Calculated properties

tetragonal CdBeS2 in I-42d, S_i by r2SCAN with HSE06 band edges => no. of unpaired e⁻ (charge +2) 0.00, no. of unpaired e⁻ (charge +1) 1, no. of unpaired e⁻ (charge 0) 0.00, no. of unpaired e⁻ (charge -2) 0.00
monoclinic MgZn2Te3 in Cc, Zn_Te, Wyckoff site 4a, x = 0.37, y = 0.24, z = 0.63 by r2SCAN+rVV10 with HSE06 band edges => no. of unpaired e⁻ (charge +2) 0.00, no. of unpaired e⁻ (charge +1) 1, no. of unpaired e⁻ (charge 0) 0.00, no. of unpaired e⁻ (charge -1) 1, no. of unpaired e⁻ (charge -2) 0.00
monoclinic C14H10Br2Cu2N4 in C2/c, S_N, 8f site at (0.07, 0.27, 0.09) by r2SCAN+rVV10 with HSE06 band edges (remark: further charges may be stable) => no. of unpaired e⁻ (charge 0) 1, no. of unpaired e⁻ (charge -1) 0.00
Al2SbAs in P-4m2, interstitial As by r2SCAN+rVV10 with HSE06 band edges => no. of unpaired e⁻ (charge +2) 1, no. of unpaired e⁻ (charge +1) 0.00, no. of unpaired e⁻ (charge 0) 1, no. of unpaired e⁻ (charge -1) 0.00
zircon-type YAsO4, Y_As by r2SCAN with HSE06 band edges => no. of unpaired e⁻ (charge +4) 0.00, no. of unpaired e⁻ (charge +3) 1, no. of unpaired e⁻ (charge +2) 0.00, no. of unpaired e⁻ (charge +1) 1, no. of unpaired e⁻ (charge 0) 0.00, no. of unpaired e⁻ (charge -1) 1
CaZrV2O8 in I-4m2, N on O's site, site 8i at 0.2 0 0.66 by r2SCAN with HSE06 band edges (remark: further charges may be stable) => no. of unpaired e⁻ (charge +3) 0.00, no. of unpaired e⁻ (charge +1) 2, no. of unpaired e⁻ (charge 0) 1, no. of unpaired e⁻ (charge -1) 0.00
orthorhombic SrY2O4 in Cmcm, v_O, direct coordinates 0 0.45 0.25, Wyckoff symbol 4c by r2SCAN with HSE06 band edges (remark: further charges may be stable) => no. of unpaired e⁻ (charge +2) 0.00, no. of unpaired e⁻ (charge +1) 1, no. of unpaired e⁻ (charge 0) 0.00
monoclinic Li4SeO5 in C2/c, v_Li, 8f site at (0.11, 0.17, 0.44) by r2SCAN with HSE06 band edges (remark: further charges may be stable) => no. of unpaired e⁻ (charge 0) 1, no. of unpaired e⁻ (charge -1) 0.00
tetragonal scheelite bismuth vanadium tetraoxide, Ce-for-Bi substitution by r2SCAN with HSE06 band edges => no. of unpaired e⁻ (charge +1) 0.00, no. of unpaired e⁻ (charge 0) 1
monoclinic Cu2SiSe3 in Cc, Cu_Si by r2SCAN with HSE06 band edges (remark: further charges may be stable) => no. of unpaired e⁻ (charge 0) 1, no. of unpaired e⁻ (charge -1) 2, no. of unpaired e⁻ (charge -2) 1
2H-SnS2 in P-3m1, Sb_Sn by r2SCAN+rVV10 with HSE06 band edges => no. of unpaired e⁻ (charge +1) 0.00, no. of unpaired e⁻ (charge 0) 1, no. of unpaired e⁻ (charge -1) 0.00
orthorhombic BaCl2·H2O in Pnma, O_i by r2SCAN with HSE06 band edges => no. of unpaired e⁻ (charge +2) 0.00, no. of unpaired e⁻ (charge +1) 1, no. of unpaired e⁻ (charge 0) 0.00, no. of unpaired e⁻ (charge -2) 0.00
Li2CdSnS4 in Pmn21, Sn vacancy by r2SCAN with HSE06 band edges (remark: further charges may be stable) => no. of unpaired e⁻ (charge +2) 0.00, no. of unpaired e⁻ (charge +1) 1, no. of unpaired e⁻ (charge 0) 0.00, no. of unpaired e⁻ (charge -2) 0.00
monoclinic TiSnO3 in P21/m, In_Sn by r2SCAN+rVV10 with HSE06 band edges => no. of unpaired e⁻ (charge +1) 0.00, no. of unpaired e⁻ (charge 0) 1, no. of unpaired e⁻ (charge -1) 0.00
trigonal Ge3SiO8 in P3221, Sb_Ge, on the 3a site at (0.27, 0, 2/3) by r2SCAN with HSE06 band edges => no. of unpaired e⁻ (charge +1) 0.00, no. of unpaired e⁻ (charge 0) 1, no. of unpaired e⁻ (charge -1) 0.00
BN in F-43m, interstitial B by r2SCAN with HSE06 band edges (remark: further charges may be stable) => no. of unpaired e⁻ (charge +3) 0.00, no. of unpaired e⁻ (charge +1) 0.00, no. of unpaired e⁻ (charge 0) 1, no. of unpaired e⁻ (charge -1) 0.00